Simulation summary

CHGNet 0.3.0 (machine-learned potential) run on moncheite (PtTe2) (remark: doubtful: it relaxed to a cell whose proportions differ from the given one's by over 8%) finished: volume of the conventional unit cell (3 atoms) = 79.46 Å³
r2SCAN+SOC run on Ta4N3 (space group I4/mmm) finished: unit cell volume (14 atoms) = 164.5 Å³
r²SCAN run on B5PN2Sb2 (space group I-4m2) finished: unit cell volume (20 atoms) = 227.9 Å³
MACE-MPA-0+D3(BJ) (machine-learned potential) run on ZrHfO4 (space group I-4m2) finished: cell volume = 173.1 Å³, number of atoms in the cell = 12, volume per atom = 14.43 Å³
PET-OMat-S (machine-learned potential) run on CoB (space group Pnma) finished: unit cell volume (8 atoms) = 62.14 Å³
r2SCAN+U+rVV10 run on Ti3VO8 (space group C222) finished: unit cell volume = 272.4 Å³, number of atoms in the cell = 24
SevenNet-l3i5 (machine-learned potential) run on MgRuO4 (space group I41/amd) finished: unit cell volume (24 atoms) = 303.8 Å³, volume per atom = 12.66 Å³
DFT-LDA run on L12 TiZn3 (space group Pm-3m) finished: cell volume = 54.94 Å³, number of atoms in the cell = 4
r²SCAN run on In2MoO4(TeO3)2 (space group P21/c) finished: unit cell volume = 831.6 Å³, number of formula units Z = 4
SevenNet-l3i5 (machine-learned potential) run on Hg2Zn2S3Te (space group R3m) finished: unit cell volume (hexagonal axes) = 607.6 Å³, number of atoms in the cell = 24
BEEF-vdW run on WCu2 (space group P6/mmm) finished: cell volume V (3 atoms) = 40.29 Å³
r²SCAN run on VCr2AlC2 (space group P63/mmc) finished: volume of the unit cell (12 atoms) = 129.7 Å³, volume per atom = 10.81 Å³